crystal & space group & method & result \\
\hline
FeCaKBr$_{5}$ & C2/c & r2SCAN+U+rVV10 & energy separation to the next valence band of the same spin 0.00 eV \\
Ni$_{2}$Ra$_{2}$KF$_{9}$ & R3m & r2SCAN+U & energy separation to the next valence band of the same spin 0.00 eV; splitting between the highest spin-up and highest spin-down valence states 0.07 eV \\
Np$_{2}$TlCs$_{3}$Se$_{6}$ & C2/m & r2SCAN+rVV10 & energy separation to the next valence band of the same spin 0.34 eV \\
Nb$_{2}$FeBa$_{3}$O$_{9}$ & C2/m & r2SCAN+U & energy separation to the next valence band of the same spin 1.22 eV \\
MnCaNaO$_{4}$ & Cmcm & r2SCAN+U & energy separation to the next valence band of the same spin 0.11 eV \\
C$_{6}$H$_{18}$Cl$_{4}$CoN$_{2}$ & P$\bar{1}$ & r2SCAN+rVV10 & energy separation to the next valence band of the same spin 0.00 eV; splitting between the highest spin-up and highest spin-down valence states 0.84 eV \\
UAc$_{2}$Cs$_{3}$S$_{6}$ & C2/m & r2SCAN+rVV10 & energy separation to the next valence band of the same spin 0.01 eV \\
Na5Mo2F13 & C2/m & r2SCAN+U & energy separation to the next valence band of the same spin 0.00 eV \\